At the r²SCAN level, hilgardite-type Ca<sub>2</sub>B<sub>5</sub>O<sub>9</sub>Br shows an average Bader volume per Ca atom of 12.9 Å^3, an average Bader volume per B atom of 1.3 Å^3, an average Bader volume per O atom of 14.2 Å^3 and an average Bader volume per Br atom of 37.8 Å^3.
According to r²SCAN, YIr12B6 in R-3m has a real part of the dielectric function at 633 nm of 5.1 and an ε<sub>2</sub> at 633 nm of 32.
According to DFT-LDA, RbLi2Bi in R3m (remark: doubtful: it includes the strain energy of another functional's geometry) has a formation energy from the elements of -0.51 eV/atom.
At the r2SCAN+rVV10 level, BaLaCuSe3 in Pnma shows a hole eff. mass (b direction) of 1.0 m_0, a hole effective mass along c of 1.4 m_0 and an a-axis hole mass m<sub>h</sub>,a of 2.0 m_0.
At the r²SCAN level, AlMnPd<sub>2</sub> in #123 shows a g(E<sub>F</sub>) of 0.40 per eV per atom.
According to r²SCAN, CaY<sub>2</sub>CBi in #123 has an occupied Bi 6p band center relative to the Fermi level of -3.39 eV.
According to r2SCAN+U, BaHgNiF6 in P-31c has an electron occupation of the 5p subshell per barium atom of 6.0, a DOS-weighted average of E − E<sub>VBM</sub> over occupied Ba 5p states of -9.72 eV, an electron occupation of the 5d subshell per mercury atom of 9.9, a DOS-weighted average of E − E<sub>VBM</sub> over occupied Hg 5d states of -3.94 eV, an electron occupation of the 3d subshell per nickel atom of 8.1 and a DOS-weighted average of E − E<sub>VBM</sub> over occupied Ni 3d states of -1.34 eV.
At the r2SCAN+rVV10 level, orthorhombic MgB<sub>7</sub> (001)/cubic InAs (110), lattice match 2 shows a work of separation of 1.82 J m-2, a shortest distance across the interface of 2.05 Å and a dipole-induced potential shift at the interface of -0.160 eV.
At the r²SCAN level, the (100) surface of LaOS in Cmce shows a surface energy γ of 0.67 J m-2.
At the r²SCAN level, In<sub>2</sub>ScCa in #225 shows an average Bader volume per Ca atom of 14.2 Å^3, an average Bader volume per Sc atom of 14.8 Å^3 and an average Bader volume per In atom of 35.5 Å^3.
At the r2SCAN+rVV10 with HSE06 band edges level, a film of rhombohedral KYS<sub>2</sub> (10-14) on orthorhombic MgSiN<sub>2</sub> (010) shows a valence band offset (KYS<sub>2</sub> relative to MgSiN<sub>2</sub>) of 0.99 eV and a conduction band offset (KYS<sub>2</sub> relative to MgSiN<sub>2</sub>) of -1.35 eV.
At the r2SCAN+U level, CoV3O8 in Iba2 shows a formation energy from the elements of -2.22 eV/atom.
At the HSE level, B substituting for Ga next to Sn substituting for Ga in wurtzite gallium nitride in #186 shows an E<sub>b</sub> ((B<sub>Ga</sub>–Sn<sub>Ga</sub>)<sup>•</sup> from B<sub>Ga</sub><sup>×</sup> + Sn<sub>Ga</sub><sup>•</sup>, isolated defects minus complex) of 0.11 eV.
At the GGA-PBEsol level, hcp cobalt in #194 (ε_[1-100] = +2%, uniaxial) shows a minimum optical phonon frequency ω<sub>min</sub> at the Γ point (imaginary modes negative) of 160.7 cm⁻¹.
According to DFT-LDA, Co<sub>2</sub>TaTiGe<sub>2</sub> in #99 has a volume per atom of 13.4 Å^3/atom.
According to r²SCAN, AuAgZr<sub>4</sub>N<sub>2</sub> in #38 has a distance between the nearest zirconium and nitrogen atoms of 2.25 Å and a distance between the nearest silver and gold atoms of 2.76 Å.
According to r²SCAN, Pd<sub>3</sub>Sr<sub>2</sub>O<sub>8</sub> in #166 has a conduction-band effective mass parallel to the ab plane of 2.3 m_0 and an electron effective mass along [001] of 1.9 m_0.
According to r²SCAN, PdAgNa<sub>2</sub>F<sub>6</sub> in #1 has a magnetic polarization J of 0.082 T.
According to HSE, the (110) facet of CuPd<sub>2</sub>Sc<sub>3</sub> in #123 (4.6 Å slab) has a D(E) averaged from about 0.2 eV below to about 0.2 eV above E<sub>F</sub> of 0.617 states/eV per atom.
At the SevenNet-l3i5 (machine-learned potential) level, Ta2AgPdAl2 in C2/m shows a minimum optical phonon frequency ω<sub>min</sub> at the Γ point (imaginary modes negative) of 41.36 cm⁻¹.
According to r2SCAN+rVV10 shifted to the HSE06 gap, HgCuCs<sub>2</sub>Br<sub>6</sub> in #139 has a refractive index perpendicular to the c axis at 589 nm of 2.20 and an index of refraction along c at a wavelength of 589 nm of 2.27.
According to r²SCAN, Ni2In-type calcium hydride in #194 has a C11 of 104 GPa, a C12 of 60.0 GPa, a C13 of 22.3 GPa, a C33 of 64.5 GPa and a C44 of 48.2 GPa.
At the r2SCAN+rVV10 level, foordite SnNb<sub>2</sub>O<sub>6</sub> (100)/cubic ZrO<sub>2</sub> (110) shows a work of separation of 0.862 J m-2, a shortest distance across the interface of 2.08 Å and a dipole-induced potential shift at the interface of 0.682 eV.
According to r²SCAN, AgSeCl<sub>5</sub> in #15 has an E<sub>g</sub> (r2SCAN, no SOC) of 1.77 eV.
According to DFT-LDA, the (111) facet of Ga<sub>2</sub>ZnSc in #123 has an E<sub>vac</sub> − E<sub>F</sub> of 4.34 eV.
According to HSE, Sn migration by the interstitial mechanism in BN in P63/mmc (hexagonal, charge +2) has an E<sub>mig</sub> within the (0 0 1) plane of 0.38 eV.
At the r²SCAN level, Sr2CuAu3Ge4 in P-4m2 shows an electron occupation of the 4p subshell per germanium atom of 3.2 and an occupied Ge 4p band center relative to the Fermi level of -3.09 eV.
According to r2SCAN+U, MgCrTiP<sub>3</sub>O<sub>12</sub> in #161 has an electron occupation of the 3d subshell per chromium atom of 4.0, a DOS-weighted average of E − E<sub>VBM</sub> over occupied Cr 3d states of -2.30 eV, an electron occupation of the 3d subshell per titanium atom of 1.9, a DOS-weighted average of E − E<sub>VBM</sub> over occupied Ti 3d states of -4.85 eV, an electron occupation of the 3p subshell per phosphorus atom of 1.0 and a DOS-weighted average of E − E<sub>VBM</sub> over occupied P 3p states of -6.07 eV.
According to HSE, type-A CoSi<sub>2</sub> contact on Si(111), CoSi<sub>2</sub>(111)∥Si(111), with B dopant atoms on interfacial Si sites (areal density 1.95 × 10¹⁴ cm⁻²) (remark: another sort of site lies lower; a nearly equal site gives another shift; the contact is strongly strained; a lone dopant may differ; an idealized interface; the same calculation in r2SCAN failed its lab check) has an energy change on moving the impurity from the main interface site to a substitutional site in the silicon interior of 0.59 eV, a solute energy relative to the main interface site (Si site, third atomic layer on the Si side) of 0.00 eV, a dopant energy on the Si lattice site in the second Si atomic layer from the interface, relative to the primary interface site of -0.03 eV and a relative energy (Si site in bulk-like CoSi<sub>2</sub> vs. main interface site) of 0.84 eV.
At the WC level, AuPd<sub>2</sub>V in #69 shows a magnetic moment of 0.00 μ_B/atom.
According to r2SCAN+rVV10, the Ti-terminated PbTiO<sub>3</sub> (100)/Cu<sub>3</sub>Au (111) interface has an interfacial spacing d of 2.36 Å.
At the r2SCAN+rVV10 level, NbRb<sub>6</sub>P<sub>4</sub> in #186 shows an average Bader volume per Rb atom of 30.7 Å^3, an average Bader volume per Nb atom of 16.4 Å^3 and an average Bader volume per P atom of 44.3 Å^3.